Calculated properties

At the r²SCAN level, Cd1 Li1 O4 P1 (Pna2_1, no. 33) shows a strongest infrared line of 1017 cm-1, a strongest infrared line's intensity of 811 km/mol, a total infrared intensity of 4133 km/mol and a highest polar longitudinal frequency of 1156 cm-1. At the r²SCAN level, BaSbO(BO3) (Pnma) shows a strongest infrared line of 1293 cm-1, a strongest infrared line's intensity of 1622 km/mol, a total infrared intensity of 4950 km/mol and a highest polar longitudinal frequency of 1367 cm-1. At the r2SCAN+rVV10 and r2SCAN level, molybdenum disulfide (MoS2) (P6_3/mmc, no. 194) shows a strongest infrared line of 385 cm-1, a strongest infrared line's intensity of 37.7 km/mol, a total infrared intensity of 39.8 km/mol and a highest polar longitudinal frequency of 472 cm-1. At the r²SCAN level, Sr2InNbO6 (P21/c) shows a strongest infrared line of 566 cm-1, a strongest infrared line's intensity of 1380 km/mol, a total infrared intensity of 11205 km/mol and a highest polar longitudinal frequency of 731 cm-1. At the r²SCAN level, Ca1 Nb1 O4 (P-1, no. 2) shows a strongest infrared line of 535 cm-1, a strongest infrared line's intensity of 1124 km/mol, a total infrared intensity of 5167 km/mol and a highest polar longitudinal frequency of 871 cm-1. At the r²SCAN level, Al2 F9 Sc1 (P-3m1, no. 164) shows a strongest infrared line of 608 cm-1, a strongest infrared line's intensity of 2015 km/mol, a total infrared intensity of 5093 km/mol and a highest polar longitudinal frequency of 769 cm-1. According to r2SCAN+U and HSE06, Co1 Cr1 La2 O6 (R-3, no. 148) has a strongest infrared line of 422 cm-1, a strongest infrared line's intensity of 2553 km/mol, a total infrared intensity of 9913 km/mol and a highest polar longitudinal frequency of 709 cm-1. At the r2SCAN and HSE06 level, Al2 Ni1 S4 (Imma, no. 74) shows a strongest infrared line of 348 cm-1, a strongest infrared line's intensity of 772 km/mol, a total infrared intensity of 3961 km/mol and a highest polar longitudinal frequency of 490 cm-1. At the r2SCAN+rVV10 and r2SCAN level, C4H7N8NaO3 (P-1) shows a strongest infrared line of 2909 cm-1, a strongest infrared line's intensity of 3108 km/mol, a total infrared intensity of 16102 km/mol and a highest polar longitudinal frequency of 3771 cm-1. According to r²SCAN, Ba2 F6 Mg1 (I4/mmm, no. 139) has a strongest infrared line of 216 cm-1, a strongest infrared line's intensity of 488 km/mol, a total infrared intensity of 2191 km/mol and a highest polar longitudinal frequency of 593 cm-1. At the r2SCAN+rVV10 and r2SCAN level, BaSrCa2S4 (Imma) shows a strongest infrared line of 183 cm-1, a strongest infrared line's intensity of 616 km/mol, a total infrared intensity of 3253 km/mol and a highest polar longitudinal frequency of 318 cm-1. At the r2SCAN+rVV10 and r2SCAN level, Ga1 Ge1 Se1 (R-3m, no. 166) shows a strongest infrared line of 199 cm-1, a strongest infrared line's intensity of 316 km/mol, a total infrared intensity of 352 km/mol and a highest polar longitudinal frequency of 286 cm-1. At the r2SCAN+rVV10 and r2SCAN level, Mg1 Se7 Y4 (Cm, no. 8) shows a strongest infrared line of 164 cm-1, a strongest infrared line's intensity of 697 km/mol, a total infrared intensity of 4627 km/mol and a highest polar longitudinal frequency of 275 cm-1. According to r2SCAN and HSE06, barium cuprate (BaCuO2) (Cmcm, no. 63) has a strongest infrared line of 366 cm-1, a strongest infrared line's intensity of 578 km/mol, a total infrared intensity of 1801 km/mol and a highest polar longitudinal frequency of 546 cm-1. According to r²SCAN, Lu2Ge2O7 (P41212) has a strongest infrared line of 683 cm-1, a strongest infrared line's intensity of 1645 km/mol, a total infrared intensity of 7415 km/mol and a highest polar longitudinal frequency of 912 cm-1. According to r²SCAN, pseudowollastonite-type barium germanate has a strongest infrared line of 794 cm-1, a strongest infrared line's intensity of 612 km/mol, a total infrared intensity of 2607 km/mol and a highest polar longitudinal frequency of 869 cm-1. At the r²SCAN level, Ca2 O3 Sr1 (P-3m1, no. 164) shows a strongest infrared line of 255 cm-1, a strongest infrared line's intensity of 2673 km/mol, a total infrared intensity of 4052 km/mol and a highest polar longitudinal frequency of 536 cm-1.